Calculated properties

Boltzmann equation in r2SCAN run on Sn2GeO6 (P42/mnm), temperature: 300 finished: isotropic average of the lattice thermal conductivity at 300 K at the r2SCAN level = 28.6 W m⁻¹ K⁻¹, smallest principal value of the lattice thermal conductivity tensor at 300 K from the Boltzmann transport equation with r²SCAN = 26.92 W m⁻¹ K⁻¹, ratio of maximum to minimum directional lattice thermal conductivity at 300 K from the Boltzmann transport equation with the r2SCAN functional = 1.18, ⟨Γ/ω⟩ (phonon BTE, r2SCAN, 300 K) = 0.92 %, relative coherence contribution to the lattice thermal conductivity at 300 K (BTE, r2SCAN) = 1.55 %